Simulation summary

Task: estimate the DFT-PBEsol result for Mo3WC4 (space group Cm).
Answer: unit cell volume 173.5 Å³, number of atoms in the cell 16 and volume per atom 10.84 Å³

Q: What does DFT-r2SCAN give for TiRuIrPt (space group Pmmm)?
A: The unit cell volume (Z = 1) is 57.43 Å³.

Q: What does DFT-HSE06 give for PdAuCoSn2 (space group P3m1)?
A: The unit cell volume (5 atoms) is 89.50 Å³.

Task: estimate the DFT-r2SCAN result for scheelite-type NaTmMo2O8 (space group I-4).
Answer: unit cell volume 294.0 Å³, number of formula units Z 2 and volume per atom 12.25 Å³

Q: What does MACE-MPA-0 (machine-learned potential) give for TaVCN (space group P3m1)?
A: The unit cell volume is 40.93 Å³ and the number of atoms in the cell is 4.

Q: What does DFT-PBEsol give for W2MoCrN4 (space group P-3m1) (remark: doubtful)?
A: The unit cell volume (8 atoms) is 75.88 Å³.

Q: What does DFT-PBEsol give for PbAl2Te4 (space group I422)?
A: The unit cell volume is 432.3 Å³, the number of formula units Z is 2 and the volume per atom is 30.88 Å³.

Task: estimate the DFT-r2SCAN result for Ga2Al2N3P (space group Cm).
Answer: unit cell volume (16 atoms) 207.7 Å³ and volume per atom 12.98 Å³

Task: estimate the r²SCAN+SOC result for LaZn3Ge (space group Fmm2).
Answer: unit cell volume (20 atoms) 385.3 Å³ and volume per atom 19.27 Å³

Q: What does DFT-r2SCAN give for MnCo2Bi3S6 (space group C2/m) (remark: doubtful)?
A: The unit cell volume (Z = 2) is 494.2 Å³.

Task: estimate the r²SCAN+rVV10 result for K2Mo5ReS6 (space group Pm).
Answer: unit cell volume (14 atoms) 287.3 Å³ and volume per atom 20.52 Å³

Q: What does mBEEF give for La2RuSe (space group P4/mmm)?
A: The unit cell volume (Z = 1) is 106.7 Å³ and the volume per atom is 26.67 Å³.

Q: What does DFT-PBE give for Si4GeC3 (space group P-43m)?
A: The unit cell volume is 102.9 Å³ and the number of atoms in the cell is 8.

Task: estimate the DFT-r2SCAN result for Ba2Ti2O5 (space group P4/mmm).
Answer: unit cell volume (9 atoms) 129.3 Å³

Q: What does DFT-PBEsol give for InAl3Sb4 (space group P-43m)?
A: The unit cell volume (8 atoms) is 243.4 Å³.

Q: What does DFT-HSE06 give for Cs2Rb2BeAsP (space group R3m)?
A: The unit cell volume (hexagonal axes, 21 atoms) is 842.2 Å³ and the volume per atom is 40.10 Å³.